DFT results

According to DFT-r2SCAN, LaRh2PtB (space group P4/mmm) has a reflectance (450 nm) of 50 %, a reflectance (550 nm) of 53 %, a reflectance (633 nm) of 55 % and a reflectance (650 nm) of 55 %.

At the DFT-HSE06 level, interstitial Ag in amorphous Si3N4 (mean over sites) (remark: this method failed its lab check in oxides; a learned potential made the glass; often metastable; the carrier often lies away from the defect) shows a transition level above valence band (+2/+1) of -0.04 eV and a transition level below conduction band (+2/+1) of 4.25 eV.

According to DFT-r2SCAN, CaMo2O7 (space group P2_1) (remark: has imaginary modes) has a most imaginary phonon frequency of -26 cm-1, a highest phonon frequency of 1009 cm-1 and a highest longitudinal phonon frequency at gamma of 1009 cm-1.

According to r2SCAN and r2SCAN+rVV10, BaCaMgAs2 (space group Cmc2_1) has a refractive indices for light polarised (along a) of 2.844, a refractive indices for light polarised (along b) of 2.861 and a refractive indices for light polarised (along c) of 2.827.